Simulation summary

1. zinc tellurite [Pbca]: DFT (r2SCAN) (remark: without LO-TO splitting) highest zone-center phonon 784 cm⁻¹
2. Tl3TeI [C2/m]: DFT (LDA) (remark: without LO-TO splitting) highest zone-center phonon 109 cm⁻¹